DFT results

PBE gives trigonal TiFeS2 (P-3m1) a unit cell volume (Z = 1) of 58.11 Å³.